Computed values

Au6In5 (space group Cmmm) by DFT (r2SCAN) -> ρ × λ (worst axis) 17.6 ×10⁻¹⁶ Ω m²
CaPd5 (space group P6/mmm) by DFT (r2SCAN) -> ρ × λ (worst axis) 12.3 ×10⁻¹⁶ Ω m²